First-principles data

TaVGe [P-62m] | mBEEF | conventional cell volume: 135.5 Å³ | number of atoms in the cell: 9
Sr3Ag2Zn4 [C2/m] | r2SCAN | conventional cell volume: 462.8 Å³ | number of formula units Z: 2
GdDyS2Br2 [Pmm2] | r2SCAN+rVV10 | conventional cell volume (6 atoms): 175.7 Å³ | volume per atom: 29.29 Å³
HfNb3WC5 [R3m] | PET-MAD-S 1.6 (machine-learned potential) | conventional cell volume (hexagonal axes, 30 atoms): 338.9 Å³ | volume per atom: 11.29 Å³
Hf4Pt4BiSb3 [Fmm2] | HSE06+D3(BJ) | conventional cell volume (48 atoms): 1043 Å³ | volume per atom: 21.72 Å³
Ba2Eu2Sb2O [I4/mmm] | r2SCAN+rVV10 | conventional cell volume: 441.1 Å³ | number of formula units Z: 2
MgCdHg2Te4 [P3m1] | r2SCAN | conventional cell volume: 280.4 Å³ | number of formula units Z: 1
NbW2CN2 [P-6m2] | PET-MAD-S 1.6 (machine-learned potential) | conventional cell volume (6 atoms): 63.16 Å³
Eu3Pt7B2 [R-3m] | r2SCAN | conventional cell volume (hexagonal axes, Z = 3): 612.7 Å³ | volume per atom: 17.02 Å³
Lu2NiGa [P4/mmm] | r2SCAN | conventional cell volume (4 atoms): 77.54 Å³
Pd5Ni2 [I4/mmm] | MEAM (force field) | conventional cell volume (Z = 2): 191.9 Å³ | volume per atom: 13.71 Å³
UNi3Pt2 [Imm2] | rVV10 | conventional cell volume (12 atoms): 186.0 Å³
hcp elemental cadmium [P63/mmc] | PBEsol | conventional cell volume (2 atoms): 42.22 Å³
CrNiAs2 [Pnnm] | r2SCAN | conventional cell volume: 123.9 Å³ | number of formula units Z: 2
InAl3P2Sb2 [Cm] | r2SCAN | conventional cell volume (16 atoms): 415.0 Å³
Ca2Pd2Hg [Immm] | r2SCAN | conventional cell volume (10 atoms): 225.2 Å³ | volume per atom: 22.52 Å³
NbW2Al6 [C222] | r2SCAN | conventional cell volume (18 atoms): 281.7 Å³
AlN [P42/mnm] | r2SCAN+rVV10 | conventional cell volume: 86.18 Å³ | number of formula units Z: 4 | volume per atom: 10.77 Å³
AlInGa4As6 [C222] | PBE+D3 | conventional cell volume (Z = 2): 580.4 Å³
3R-molybdenum(IV) selenide | LDA | conventional cell volume (hexagonal axes): 173.8 Å³ | number of atoms in the cell: 9 | volume per atom: 19.31 Å³
Ag2SbO4 [P4122] | r2SCAN | conventional cell volume: 393.4 Å³ | number of formula units Z: 4
CuAl2PN4 [P-42m] | HSEsol | conventional cell volume (Z = 1): 77.76 Å³
NaBeP [P63/mmc] | r2SCAN+rVV10 | conventional cell volume: 100.9 Å³ | number of atoms in the cell: 6 | volume per atom: 16.81 Å³
Y2ZrRh3 [P-3m1] | PBEsol | conventional cell volume (6 atoms): 111.9 Å³ | volume per atom: 18.65 Å³
Ba2AsTaO6 [Fm-3m] | HSE06 | conventional cell volume: 565.7 Å³ | number of formula units Z: 4 | volume per atom: 14.14 Å³
InGaB2N4 [Amm2] | PET-MAD-S 1.6 (machine-learned potential) | conventional cell volume: 147.5 Å³ | number of formula units Z: 2
CaPt3P [I4mm] | optB88-vdW | conventional cell volume: 179.5 Å³ | number of formula units Z: 2
Fe2Pt2PdNi [Cm] | EAM (force field) | conventional cell volume (Z = 2): 154.1 Å³ | volume per atom: 12.84 Å³
Zn2SeS [P-4m2] | PBEsol | conventional cell volume: 82.92 Å³ | number of formula units Z: 1 | volume per atom: 20.73 Å³
CaZn2PSb [P3m1] | PBE | conventional cell volume: 114.4 Å³ | number of formula units Z: 1
hexagonal cadmium monosulfide | r2SCAN | conventional cell volume: 101.9 Å³ | number of formula units Z: 2 | volume per atom: 25.47 Å³
Be2Hg4Se5Te [P3m1] | PBEsol | conventional cell volume (12 atoms): 305.6 Å³